## orthorhombic Cu2S2SeSn (Cmc21, orthorhombic), calculated at 300 K
r2SCAN meta-GGA results
lattice heat conductivity: 4.9 W m⁻¹ K⁻¹
lattice thermal conductivity without isotope scattering: 5.0 W m⁻¹ K⁻¹
lattice thermal conductivity at a crystallite size of 100 nm: 2.2 W m⁻¹ K⁻¹
lattice component of thermal diffusivity: 2.7 mm²/s
isochoric heat capacity per unit volume: 1.84 MJ/(m³ K)
heat-capacity-weighted anharmonic linewidth-to-frequency ratio in percent: 2.9

## junction between PbHf0.75Sn0.25O3 and BiIn0.25Lu0.75O3, pseudomorphic on SrSnO3(001)
a dielectric-dependent hybrid+SOC results
band offset VBM(first layer) − VBM(second layer): -0.271 eV
calculated band gap of the first layer: 3.119 eV
calculated band gap of the second layer: 3.632 eV

## monoclinic Br6NpSn (C2/m, monoclinic)
r²SCAN+rVV10 results
convex hull distance ΔE_hull: 57 meV/atom
cohesive energy per atom: 3.47 eV per atom
D_calc: 4.98 g/cc
formation enthalpy with spin-orbit coupling: -1.299 eV per atom

## triclinic C34H54S2 (P-1, triclinic)
HSE06+D3 results
calculated E_g: 3.56 eV

## MgPd3O7 (P-1)
r2SCAN meta-GGA results
D_calc: 6.46 g/cc
energy relative to competing phases: 83 meV/atom
cohesive energy per atom: 3.96 eV per atom

## cubic PPtS (P213, cubic)
r2SCAN meta-GGA results
atomic volume: 16.6 Å^3/atom

## tetragonal Sn2SrY2 (P4/mbm, tetragonal)
r2SCAN meta-GGA results
N(E_F) including spin-orbit coupling: 0.55 per eV per atom

## monoclinic Co2MoNiSi5 (Cm, monoclinic)
MACE-MPA-0 (machine-learned potential) results
atomic volume: 13.7 Å^3/atom

## tetragonal OPb (I4/m, tetragonal)
r²SCAN+rVV10 results
Pugh's ratio B/G: 2.91
longitudinal acoustic velocity: 1.94 km s⁻¹
shear wave velocity: 0.94 km s⁻¹
average acoustic velocity: 1.06 km s⁻¹
Debye temperature: 112 K
minimum lattice thermal conductivity: 0.27 W m⁻¹ K⁻¹

## orthorhombic Fe2MgY2 (Cmmm, orthorhombic)
r2SCAN meta-GGA results
avg. spin mag. moment per Fe (own + induced): 2.01 μB

## orthorhombic AlMo5 (Cmmm, orthorhombic), constrained to the Ta5Al lattice
PET-MAD-S 1.6 (machine-learned potential) results
lowest q = 0 optical phonon frequency ν_opt (minus sign if imaginary): 80.75 cm-1

## amorphous Si36La14Te50 oxide
r²SCAN+rVV10 results
remark: a learned potential made the glass
c_v (harmonic, 500 K): 0.508 J/g·K
c_v (harmonic, 600 K): 0.528 J/g·K

## ScCoTiSi2 (C2/m)
r2SCAN meta-GGA results
electronic DOS in a window of about ±0.2 eV centered on the Fermi energy: 0.534 states/eV per atom

## PbTi2O5 (Pmmn), holes
r²SCAN+SOC results
peak τ-scaled power factor σS²/τ at room temperature: 10 ×10¹⁰ W/(m K² s)
peak τ-scaled power factor σS²/τ at 600 K: 23 ×10¹⁰ W/(m K² s)
peak τ-scaled power factor σS²/τ at 900 K: 31 ×10¹⁰ W/(m K² s)

## Y5AlSb6 (R3), on the lattice of In5AlSb6
HSE06 hybrid DFT results
calculated smallest direct gap: 1.608 eV

## tetragonal Bi5InSr2 (I4/mmm, tetragonal)
r²SCAN+rVV10 results
remark: metallic, and in good metals electrons carry most of the heat
Pugh's ratio B/G: 3.62
longitudinal acoustic velocity: 2.63 km s⁻¹
shear wave velocity: 1.18 km s⁻¹
average acoustic velocity: 1.33 km s⁻¹
Debye temperature: 126 K
minimum lattice thermal conductivity: 0.28 W m⁻¹ K⁻¹